Computed values

compound, symmetry, functional, result, measured
orthorhombic B2NbNi2V, Pmn21, DFT-r2SCAN, ρ 7.67 g/cc; energy of cohesion 6.05 eV atom⁻¹; density of states at the Fermi level 0.15 per eV per atom, -
Fe3CrO6, Pna21, r2SCAN+U, ρ 4.97 g/cc; E_compound − E_competing phases 27 meV per atom, -
orthorhombic PrZn2, Imma, DFT-PBE, ρ 6.84 g/cc; E_compound − E_competing phases -34 meV per atom; density of states at the Fermi level 0.87 per eV per atom, -
rhombohedral F3PbRb, R3c, DFT-PBEsol, ρ 5.63 g/cc, -
half-Heusler LiPZn, -, LAK, ρ 3.58 g/cc; E_compound − E_competing phases -122 meV per atom, -
tetragonal AsHoS4, I41/acd, r2SCAN+rVV10, ρ 4.38 g/cc; E_compound − E_competing phases 82 meV per atom, -
Sr, Im-3m, DFT-PBEsol, "ρ 2.840 g/cc; nearest-neighbor distance averaged over all atoms 4.052 Å; unit-cell edge length a 4.679 Å; ⟨d_NN⟩ (Sr site, 8-fold coordination) 4.052 Å", "density 2.52 g/cm³ (γ, bcc, high-temperature phase, actual measurement temperature unclear), a = 4.84 Å (γ, bcc)"
cubic LiPt3, Pm-3m, DFT-PBEsol, "ρ 17.56 g/cc; nearest-neighbor distance averaged over all atoms 2.705 Å; unit-cell edge length a 3.826 Å; ⟨d_NN⟩ (Pt site, 12-fold coordination) 2.705 Å", -